Calculated properties

When AgErTe2 [R-3m, rhombohedral] is calculated with PBEsol (remark: another spin order may be lower), the net moment is 2.71 μB/formula unit. When Sr2NbO4 [I4/mmm] is calculated with r2SCAN, the net moment is 0.00 μB/formula unit. We ran r2SCAN on MoRu6In5 [Cmmm, orthorhombic] and found that its net moment is 0.00 μB/formula unit. We ran r2SCAN on Ta2V3Si4 [P21/c, monoclinic] and found that its net moment is 0.00 μB/formula unit.